Computed values

With r²SCAN+rVV10, we obtain for C13H18F3NO4 (space group P21) a theoretical smallest direct gap of 4.32 eV.
Calculations on AgBa2Pd4Sn3 (space group P-4m2) with r2SCAN yield an E_form of -0.7 eV atom⁻¹.
With r2SCAN, we obtain for Na3PbCe2S6 (space group C2/m) a volume per atom of 24 Å^3/atom.
With r²SCAN+rVV10 with HSE06 band edges, we obtain for a fluorine-for-selenium substitution in ordered W0.5Mo0.5Se2 (space group Cmm2) (4e Wyckoff site, (x, y, z) = (0, 0.12, 0.33)) a trap level Et − Ev (+/0) of 0.77 eV, a trap depth Ec − Et (+/0) of 0.73 eV, a trap level Et − Ev (0/-) of 1.39 eV and a trap depth Ec − Et (0/-) of 0.11 eV.
With r²SCAN+U, we obtain for orthorhombic LuMnO3 an energy above hull (E_hull) of 34 meV/atom and a calculated density of 8.38 g/cm3.
Calculations on Mn2O6SnZr (space group R3) with r²SCAN+U yield a ⟨q_Bader⟩(Mn) of 1.52 e, a ⟨q_Bader⟩(Zr) of 2.68 e, a ⟨q_Bader⟩(Sn) of 2.57 e and a ⟨q_Bader⟩(O) of -1.38 e.
Calculations on C10H20CaN2O8S2 (space group P-1) with r²SCAN+rVV10 yield a valence band DOS mass of 13 m_0, a VB effective density of states at 300 K of 1.2e+21 per cm³ and an energy spacing of the two uppermost valence bands of 0.09 eV.
With r2SCAN, we obtain for a defect pair of a calcium-for-aluminum substitution and a beryllium-for-aluminum substitution in wurtzite AlN a trap level Et − Ev (0/-) of 0.44 eV and a trap level Et − Ev (-/2-) of 1.62 eV.
With r²SCAN shifted to the HSE06 gap, we obtain for B6Ba2CaO12 (space group R-3) a n∞ of 1.65, a clamped-ion dielectric permittivity ε(∞) of 2.71, a real part of the complex refractive index at 589 nm of 1.66, a birefringence Δn at long wavelengths of 0.084, a Δn at 589 nm of 0.087 and an Abbe no. of 69.
With r²SCAN+rVV10, we obtain for ScTe3Y2 (space group Immm) an occupied Te 5p band centre relative to EF of -4.67 eV.
With r2SCAN, we obtain for GdKNaNbO5 (space group P4/nmm) a C11 of 200 GPa, a C12 of 39.8 GPa, a C13 of 49.1 GPa, a C33 of 118 GPa, a C44 of 31.8 GPa and a C66 of 32.9 GPa.
Calculations on PdSi6 (space group Cm) with r2SCAN yield a total magnetic moment per atom of 0.0 μ_B/atom.